{"formula": "WO3", "sg": "Pnma", "expt.": "WO3 (P21/c): electronic permittivity 5 (300 K), refractive index 2.3, size of the birefringence 0.42 (single crystal, 298 K, maximum birefringence, modified Chaulnes method)", "xc": "hybrid DFT (HSE06)", "ion-clamped dielectric constant": 6.92, "index of refraction": 2.63, "optical anisotropy Δn": 0.036, "reflectivity below the band gap": 0.202, "high-frequency polarizability α_∞ [Å³ per formula unit]": 8.27}
{"formula": "MgRu3B4", "sg": "Cmcm", "xc": "DFT (r2SCAN)", "plasma frequency [eV]": 3.34, "Fermi velocity v_F (rms) [×10⁵ m/s]": 3.40, "product of resistivity and mean free path [×10⁻¹⁶ Ω m²]": 16.1, "lowest plasma frequency ω_p [eV]": 1.78, "ω_p,max [eV]": 3.98, "ρ_0λ along the best axis [×10⁻¹⁶ Ω m²]": 11.1}
{"formula": "LaMg14Al", "sg": "Amm2", "xc": "DFT (r2SCAN)", "absolute value of eQV_zz/h at the aluminum nucleus [MHz]": 9.90, "highest pure quadrupole resonance frequency of aluminum [MHz]": 2.97}
{"formula": "Cs3As", "sg": "P63cm", "xc": "rev-vdW-DF2", "formation energy per atom [eV per atom]": -0.35}
{"formula": "NaCN phase III", "case": "free carriers (electrons)", "xc": "r2SCAN with spin–orbit coupling", "maximum PF/τ at 300 K [×10¹⁰ W/(m K² s)]": 36, "maximum PF/τ at 600 K [×10¹⁰ W/(m K² s)]": 68, "maximum PF/τ at 900 K [×10¹⁰ W/(m K² s)]": 87}
{"formula": "RbPr(CO3)2", "sg": "C2/c", "xc": "DFT (r2SCAN)", "remark": "4f levels left out", "energy above the convex hull [meV atom⁻¹]": 0.0, "crystal density [g cm⁻³]": 3.91}
{"formula": "PbV2Cl6", "sg": "P-31m", "xc": "r2SCAN+U+rVV10", "energy offset ΔE to the next same-spin valence band [eV]": 0.01}
{"formula": "ScTiS3", "sg": "C2/m", "xc": "DFT (r2SCAN)", "cell volume per atom [Å^3/atom]": 19.6}
{"formula": "Sc2Ir4GaSi3", "sg": "P-4m2", "xc": "DFT (r2SCAN)", "resistivity × MFP, worst axis [×10⁻¹⁶ Ω m²]": 19.3}
{"formula": "GaAsO4", "sg": "P21/c", "case": "(001) surface", "xc": "DFT (r2SCAN)", "surface energy per unit area [J m⁻²]": 0.94}
{"formula": "antifluorite Na2S", "sg": "Fm-3m", "case": "chlorine substituting for sulfur (ClS), under the most favorable growth conditions for the defect", "xc": "r2SCAN with HSE06 band edges", "E_form (E_F at midgap) [eV]": -0.61}
{"formula": "La2PtCu4Ga3", "sg": "P-4m2", "xc": "DFT (r2SCAN)", "formation energy per atom [eV per atom]": -0.50}
{"formula": "ordered InP0.75As0.25", "sg": "Pmm2", "xc": "DFT-PBEsol", "lowest optical-branch frequency at the BZ center (negative for an imaginary mode) [cm-1]": 52.15, "average lattice thermal conductivity at 300 K [W/m·K]": 35.00, "orientation-averaged phonon thermal conductivity at 300 K for isotopically pure material [W/m·K]": 35.13}
{"formula": "ScAsTe", "sg": "P4/nmm", "xc": "optB86b-vdW", "cell volume per atom [Å^3/atom]": 21.9}
{"formula": "NdNi2P2", "sg": "I4/mmm", "xc": "DFT (r2SCAN)", "cell volume per atom [Å^3/atom]": 14.8}
{"formula": "Tl2RuBrCl5", "sg": "Fmm2", "xc": "hybrid DFT (HSE06)", "calculated E_g [eV]": 1.43}
{"formula": "ZnBeSe2", "sg": "P3m1", "case": "at T = 600 K", "xc": "DFT (r2SCAN)", "median mean free path Λ of thermal energy carriers [nm]": 48, "v_median of heat-carrying phonons [km s⁻¹]": 2.5, "median relaxation time τ of the heat carriers [ps]": 17}
{"formula": "Co23B6", "sg": "Fm-3m", "xc": "DFT (r2SCAN)", "F_vib(50 K) [meV atom⁻¹]": 51, "F_vib(100 K) [meV atom⁻¹]": 49, "F_vib(200 K) [meV atom⁻¹]": 38, "F_vib(298 K) [meV atom⁻¹]": 18, "F_vib(600 K) [meV atom⁻¹]": -82, "F_vib(1000 K) [meV atom⁻¹]": -273}
{"formula": "Cu2HgSiS4", "sg": "I-42m", "xc": "r2SCAN with spin–orbit coupling", "remark": "The undoped crystal's own electrons and holes change the coefficient by 10 μV/K or more up to 10¹⁸ per cm³ at 600 K and up to 10¹⁹ at 900 K, and the second set's often at heavier doping and lower temperature too. Those values, of which some even have their sign reversed, hang on the gap, and on giving electrons and holes the same relaxation time. r2SCAN usually makes a gap too narrow. HSE06 gives these bands a gap of 1.56 eV", "intrinsic Seebeck coefficient at 600 K [μV K⁻¹]": -377, "intrinsic Seebeck coefficient at 900 K [μV K⁻¹]": -261}
{"formula": "Si2Te", "sg": "Cmcm", "xc": "r2SCAN+rVV10", "CIELAB lightness L*": 65, "colour parameter a*": -1, "CIE 1976 b* coordinate": -4, "chroma C*": 4}
{"formula": "KNiTc2O8", "sg": "C2/m", "xc": "r2SCAN+U", "remark": "has imaginary modes; may be too low, without LO-TO splitting", "largest phonon frequency in the Brillouin zone [cm-1]": 938}
{"formula": "FeBiO3", "sg": "Pm-3m", "xc": "hybrid DFT (HSE06)", "remark": "not the ground state", "calculated E_g [eV]": 1.56}
{"formula": "Hf2TiSe3S3", "sg": "P1", "case": "at 3 GPa", "xc": "r2SCAN+D3(BJ)", "lowest optical-branch frequency at the BZ center (negative for an imaginary mode) [cm-1]": 61.79}
{"formula": "CuSCN", "sg": "P63mc", "case": "hydrogen interstitial (H_i), under the most favorable growth conditions for the defect", "xc": "r2SCAN with HSE06 band edges", "energy of formation for net charge +1 with the electron chemical potential at the VBM [eV]": 1.32, "energy of formation for net charge 0 with the electron chemical potential at the VBM [eV]": 1.40, "energy of formation for net charge -1 with the electron chemical potential at the VBM [eV]": 2.57}